| formula | symmetry | theory | result |
|---|---|---|---|
| K2Al7 | P-3m1 | r2SCAN | formation energy per atom 0.14 eV per atom |
| RhTe2 | Pnma | r2SCAN | ρ(300 K) for 8 nm × 8 nm wire from r2SCAN 55.6 μΩ cm |